* AgCdInSe3 [No. 8], Se monovacancy, site 2a at 0.5 0 0.25, in the growth that favours it most: r²SCAN+rVV10 with HSE06 band edges formation energy (E_F = E_g/2) 1.46 eV
* C14H24Si2 [C2/m], at 1.5 GPa: r²SCAN+rVV10 (remark: doubtful) hole effective mass m_h* harmonically averaged over directions 2.199 m_e
* Ca3(BO3)2 [R-3c], electrons: r²SCAN + spin-orbit coupling thermopower S with 1e+18 carriers/cm³ at 600 K -507 μV K⁻¹, thermopower S with 1e+19 carriers/cm³ at 600 K -311 μV K⁻¹, thermopower S with 1e+20 carriers/cm³ at 600 K -134 μV K⁻¹
* RuWO4 [No. 18]: r²SCAN+U shear modulus 137 GPa, E-modulus 348 GPa
* CaAg2GeBr6 [No. 15]: r²SCAN+rVV10 germanium electric field gradient (V_zz) 1.18 ×10²¹ V/m², asymmetry parameter of the electric field gradient at Ge 0.98, magnitude of C_Q(Ge) 5.60 MHz, highest-frequency Ge NQR line 0.855 MHz
* Ba2ZnSbTe5 [No. 36]: r²SCAN+rVV10 11 component of the elastic stiffness tensor in Voigt notation 73.4 GPa, 12 component of the elastic stiffness tensor in Voigt notation 19.9 GPa, 13 component of the elastic stiffness tensor in Voigt notation 34.9 GPa, 22 component of the elastic stiffness tensor in Voigt notation 38.6 GPa, 23 component of the elastic stiffness tensor in Voigt notation 18.3 GPa, 33 component of the elastic stiffness tensor in Voigt notation 50.7 GPa
* Cu4Au5 [No. 139], neutral Cu monovacancy, Cu-rich: r2SCAN formation energy 0.57 eV
* Co2InAg3Ru4 [No. 38], on the lattice of Co2InAg3Cu4: HSE06 N(E) within ~0.2 eV of E_F 0.387 states/eV per atom, spin polarisation in the vicinity of the Fermi level -23.00 %, maximum local spin moment 2.336 Bohr magnetons